We ran r2SCAN with HSE06 band edges on N_i in Ca4GeN4 [#14] and found that its emission bandwidth at 300 K for hole capture by a center of charge 0 is 0.55 eV. When C6H5AgN2O2S [P21/c] is calculated with HSE06, the computed Eg is 3.5 eV. When strontium nickel cobalt fluoride (SrNiCo2F8) [#10] is calculated with r2SCAN+U, the elastic tensor component C46 is 13.9 GPa. We ran r2SCAN+rVV10 on a film of cubic ZnTe (110) on cubic YN (100) and found that its interfacial work of separation is 0.491 J/m2, its shortest interatomic distance across the interface is 1.99 Å and its interface dipole is 1.47 eV. When strontium manganese oxide (Sr3MnO5) [#140] is calculated with r2SCAN+U, the E(VB) − E(VB−1) in the spin channel of the valence-band maximum is 0.05 eV. We ran r2SCAN+U on LiFeSi2O6 [#78] and found that its incompressibility is 54 GPa. We ran r²SCAN on HfScCu [I4mm] and found that its calculated density is 8.381 g/cc, its nearest-neighbor distance averaged over all atoms is 2.806 Å, its length of lattice vector a is 3.174 Å, its unit-cell parameter c is 11.29 Å and its mean distance between the scandium site and the 13 closest atoms is 3.095 Å. When C15H13N3O5SZn [#2] is calculated with r2SCAN+rVV10, the unsigned quadrupole coupling constant (QCC) of S is 5.29 MHz and the max. NQR freq. (S) is 3.00 MHz. When Al3BAs4 [Amm2] (on the lattice of Al3BP4) is calculated with revTPSS, the computed direct band gap is 0.598 eV. We ran vdW-DF2 on Sn substituting for Pb in LiZrRhPb [F-43m] (1 in 8) and found that its computed width of the largest electronic gap close to EF is 1.149 eV and its computed HOMO-LUMO gap is 1.149 eV. When InVCGe [#160] is calculated with rev-vdW-DF2, the E_form is 0.3 eV/atom. When CrPdPt3 [C2/m] is calculated with r²SCAN, the maximum sphere-projected spin moment is 2.92 Bohr magnetons. We ran r²SCAN on C15 NbCr2 [#227] (remark: without LO-TO splitting) and found that its top zone-centre optical mode is 408 cm⁻¹. When the Ti-Ta-Co compound Ti5TaCo6 [#65] is calculated with r²SCAN, the density of states at the Fermi energy is 0.67 per eV per atom. When Zr4AlC3 [P63/mmc] is calculated with r²SCAN, the electric field gradient (EFG) Vzz at aluminum nuclei is -5.16 ×10²¹ V/m², the quadrupole asymmetry parameter for aluminum is 0.00, the unsigned quadrupole coupling constant (QCC) of Al is 18.3 MHz and the max. NQR freq. (Al) is 5.49 MHz. We ran r2SCAN+U on lanthanum copper oxide (La2Cu2O5) [#33] (remark: the magnetic order is undecided) and found that its max. atomic moment is 0.65 Bohr magnetons, its saturation magnetization is 0.17 T and its E(lowest non-FM order) − E(FM) is 0.0 meV per magnetic atom. When the (010) surface of SrCaGa2 [Amm2] (8.5 Å film) is calculated with HSE06 (remark: doubtful: it includes the strain energy of another functional's geometry), the E_surf is 0.7 J/m2. When sodium titanium nitride (Na3Ti14N18) [#12] is calculated with r²SCAN, the calculated density is 4.74 g/cc, the decomposition energy ΔEd (compound minus competing phases) is 69 meV atom⁻¹, the cohesion energy is 6.04 eV/atom and the density of states at the Fermi level is 0.28 per eV per atom. When the Ba-Au-Sn-Bi compound Ba2Au3Sn4Bi [#115] is calculated with r²SCAN, the elastic tensor component C11 is 74.6 GPa, the elastic tensor component C12 is 49.6 GPa, the elastic tensor component C13 is 50.2 GPa, the elastic tensor component C33 is 85.7 GPa and the elastic tensor component C66 is 18.5 GPa. We ran r²SCAN on strontium bismuth osmium oxide (SrBiOsO6) [#163] and found that its magnitude of the spin contribution to the osmium magnetic moment in the presence of SOC is 0.48 Bohr magnetons and its net spin moment with SOC is 0.91 μB per formula unit. We ran r2SCAN+rVV10 with HSE06 band edges on W vacancy in 3R-WS2 [R3m] (remark: further charges may be stable) and found that its E(-1/0) - E_VBM is 0.32 eV, its E_CBM - E(-1/0) is 1.29 eV, its E(-2/-1) - E_VBM is 0.81 eV, its E_CBM - E(-2/-1) is 0.80 eV, its E(-3/-2) - E_VBM is 1.33 eV and its E_CBM - E(-3/-2) is 0.28 eV. We ran PBEsol on Al4N3P [#215] (at 8 GPa) and found that its mean atomic volume is 12 Å³ per atom. We ran r2SCAN+U on magnesium vanadium oxide (MgV2O4) [#88] and found that its NN Mg–O separation is 1.97 Å and its NN V–O separation is 2.00 Å. When NH4ZrSnF7 [Pmna] is calculated with r²SCAN, the electron DOS effective mass is 12 m_e, the effective conduction band density of states (300 K) is 1e+21 cm⁻³, the energy separation between the two lowest conduction bands is 0.00 eV, the effective mass of a hole (m*h) is 4.8 m_e, the DOS effective mass m*_DOS (holes) is 4.6 m_e and the VB effective density of states at 300 K is 2.4e+20 cm⁻³.